First-principles data

With PET-OMat-S (machine-learned potential), we obtain for yttrium lanthanum silicide (Y₂LaSi₆) (space group P6/mmm) a bulk modulus of 77 GPa.

With r2SCAN+rVV10, we obtain for thallium copper manganese telluride (Tl₂Cu₂MnTe₄) (space group C2/m) a principal EFG component Vzz at the Tl site of -4.05 ×10²¹ V/m², a ηQ(Tl) of 0.90, a principal EFG component Vzz at the Cu site of 1.32 ×10²¹ V/m², a ηQ(Cu) of 0.86, a magnitude of CQ(Cu) of 7.04 MHz and a position of the highest-frequency peak in the copper NQR spectrum of 3.93 MHz.

With r2SCAN + SOC, we obtain for valence-band holes in SrZrGe₂O₇ (space group C2) an absolute Seebeck coefficient S(T = 600 K) at doping level N = 1e+18 cm⁻³ of 782 μV/K, an absolute Seebeck coefficient S(T = 600 K) at doping level N = 1e+19 cm⁻³ of 583 μV/K, an absolute Seebeck coefficient S(T = 600 K) at doping level N = 1e+20 cm⁻³ of 386 μV/K and an absolute Seebeck coefficient S(T = 600 K) at doping level N = 1e+21 cm⁻³ of 196 μV/K.

Calculations on Fe2Ni (space group Immm) with r2SCAN + SOC yield a local orbital moment on Ni for spin quantisation along the a axis of 0.050 Bohr magnetons and a m_orb(Ni) for M ∥ b of 0.059 Bohr magnetons.